Computed values

At the DFT-PBEsol level, rhombohedral Hf₂ZnGa₃ (R-3m) shows a unit cell volume (hexagonal axes) of 290.6 Å³ and a number of atoms in the cell of 18.
At the PET-OMAD-S+D3(BJ) (machine-learned potential) level, trigonal BeCl₂ (P-3m1) shows a unit cell volume of 49.73 Å³ and a number of formula units Z of 1.
At the PET-OMat-S (machine-learned potential) level, tetragonal Mg₂SnSSe₂ (I4mm) shows a unit cell volume (12 atoms) of 273.1 Å³.
At the DFT-PBEsol level, monoclinic MgCdHgZnS₄ (Pm) shows a unit cell volume of 182.5 Å³ and a number of formula units Z of 1.
According to DFT-r2SCAN, tetragonal Mn₆Ir₂N (I4/mmm) has a unit cell volume of 234.4 Å³ and a number of atoms in the cell of 18.
At the PBEsol+D3 level, orthorhombic perovskite NaMgF₃ shows a unit cell volume (Z = 4) of 227.7 Å³.
At the DFT-PBEsol level, orthorhombic Sn₂GeSiTe₈ (Pmmm) shows a unit cell volume of 395.1 Å³ and a number of formula units Z of 1.
According to SevenNet-0+D3(BJ) (machine-learned potential), monoclinic InNbO₄ has a unit cell volume of 148.9 Å³, a number of atoms in the cell of 12 and a volume per atom of 12.41 Å³.
According to OFR2, zinc blende InSb has a unit cell volume (Z = 4) of 275.0 Å³.
According to DFT-HSE06, rhombohedral Ga₃Al₅P₇As (R3m) has a unit cell volume (hexagonal axes, 48 atoms) of 992.3 Å³ and a volume per atom of 20.67 Å³.
At the DFT-r2SCAN level, orthorhombic CaZn₃S₄ (Pmn2₁) shows a unit cell volume (32 atoms) of 659.8 Å³ and a volume per atom of 20.62 Å³.
At the r2SCAN+rVV10 level, Ca8(OH)14Te·H2O (Cm) shows a unit cell volume of 972.8 Å³, a number of atoms in the cell of 80 and a volume per atom of 12.16 Å³.
At the DFT-r2SCAN level, tetragonal Sr₁₀RhRu₄O₂₀ (I4/m) shows a unit cell volume of 961.8 Å³ and a number of formula units Z of 2.
According to DFT-PBEsol, rhombohedral CoPd₂PtTe₆ (R-3) has a unit cell volume (hexagonal axes, Z = 3) of 669.3 Å³.
At the PET-OMat-S (machine-learned potential) level, orthorhombic MgPt₄Ni₂Pd₂ (Imm2) shows a unit cell volume (Z = 2) of 261.6 Å³.
According to DFT (LDA), tetragonal ordered Ga₀.₅Al₀.₅Sb (P-4m2) has a unit cell volume (4 atoms) of 112.3 Å³.
According to DFT-r2SCAN, BiTa3O9 (Pnma) has a unit cell volume (Z = 4) of 631.8 Å³.
At the LAK level, tetragonal YCuNiB₂C (I-4m2) shows a unit cell volume (Z = 2) of 137.6 Å³.
At the DFT-PBEsol level, tetragonal Pb₂ZrTiO₆ (P4mm) shows a unit cell volume (10 atoms) of 135.4 Å³ and a volume per atom of 13.54 Å³.
At the DFT-PBEsol level, monoclinic ordered Hf₀.₅Ti₀.₅O₂ (C2/m) shows a unit cell volume (24 atoms) of 304.6 Å³ and a volume per atom of 12.69 Å³.
At the PET-OMat-S (machine-learned potential) level, TiIrRhCd (F-43m) shows a unit cell volume of 252.6 Å³ and a number of atoms in the cell of 16.
According to DFT (LDA), tetragonal Cs₂TiBrCl₅ (I4mm) has a unit cell volume (18 atoms) of 491.0 Å³.
At the DFT-r2SCAN level, tetragonal KBH₄ shows a unit cell volume (12 atoms) of 143.5 Å³.
According to DFT-PBEsol, hexagonal YAuIn (P-62m) has a unit cell volume of 199.7 Å³, a number of atoms in the cell of 9 and a volume per atom of 22.18 Å³.